DFT results

When NaMgBi (space group Pnma) is calculated with DFT (r2SCAN), the volume of the unit cell (12 atoms) is 335.2 Å³. We ran DFT (r2SCAN) on K3BaMn6Ga2As8 (space group P-3m1) and found that its unit cell volume (Z = 1) is 485.6 Å³. When CaCu2Se2 (space group C2/m) is calculated with r2SCAN+rVV10, the volume of the unit cell is 192.2 Å³ and the number of atoms in the cell is 10. We ran DFT (LDA) on Y2ZnSnN4 (space group Pm) and found that its volume of the unit cell is 121.6 Å³ and its number of atoms in the cell is 8. We ran HSE12s on Zr3CrO (space group Cmcm) and found that its conventional cell volume (Z = 4) is 325.3 Å³. We ran r2SCAN+U on CrWO3 (space group R-3) and found that its volume of the conventional unit cell (hexagonal axes, 30 atoms) is 305.4 Å³. We ran rev-vdW-DF2 on PbSnS2 (space group P4mm) and found that its volume of the conventional unit cell (4 atoms) is 101.7 Å³. When La2YP3 (space group P-3m1) is calculated with r2SCAN+rVV10, the volume of the unit cell is 155.8 Å³ and the number of formula units Z is 1. We ran DFT (PBEsol) on LiBiSeTe (space group Pmn21) and found that its unit cell volume is 214.4 Å³ and its number of atoms in the cell is 8. When GaAl2N2P (space group P21) is calculated with PET-OMat-S (machine-learned potential), the unit-cell volume is 163.6 Å³ and the number of formula units Z is 2. When NiBe2 (space group Fd-3m) is calculated with DFT (PBEsol), the unit cell volume (Z = 8) is 197.8 Å³. We ran r2SCAN+rVV10 on Ga2Se (space group P-3m1) and found that its conventional cell volume (78 atoms) is 1782 Å³. We ran HSE03 on ZrTiAg2Si4 (space group P4mm) and found that its unit-cell volume (8 atoms) is 128.6 Å³ and its volume per atom is 16.07 Å³. We ran DFT (LDA) on ScMo2In4 (space group I4/mmm) and found that its unit cell volume (14 atoms) is 268.9 Å³. We ran r2SCAN+D3(BJ) on TiPdZn2 (space group Imm2) and found that its unit cell volume is 113.5 Å³ and its number of atoms in the cell is 8. We ran SevenNet-l3i5 (machine-learned potential) on NaAgO (space group F-43m) and found that its cell volume is 185.8 Å³ and its number of formula units Z is 4. We ran DFT (r2SCAN) on K2PbO3 (space group Cmc21) and found that its unit cell volume is 445.2 Å³ and its number of formula units Z is 4. We ran DFT (PBEsol) on MoW2N3 (space group R32) and found that its cell volume (hexagonal axes, 18 atoms) is 180.1 Å³. We ran MACE-MPA-0 (machine-learned potential) on Pt2CuAl6 (space group P-3m1) and found that its unit cell volume (Z = 1) is 153.1 Å³. When PbHg7Cd24Se32 (space group P-43m) is calculated with r2SCAN+rVV10, the cell volume is 1845 Å³ and the number of atoms in the cell is 64. When cubic TiC is calculated with PET-OMat-S (machine-learned potential), the unit cell volume (8 atoms) is 81.59 Å³. We ran DFT (LDA) on Mn2NiAu (space group P4/mmm) and found that its cell volume V (Z = 1) is 52.66 Å³. When MgP2 (space group P41212) is calculated with DFT (r2SCAN), the volume of the conventional unit cell (24 atoms) is 553.7 Å³. When HfPt2Ga (space group P63/mmc) is calculated with PET-MAD-S 1.6 (machine-learned potential), the cell volume V is 136.3 Å³ and the number of atoms in the cell is 8.